Calculated properties

Calculations on LaYGaAl (space group F-43m, #216) with r²SCAN yield a mean interband ε2 from 800 to 2500 nm of 29.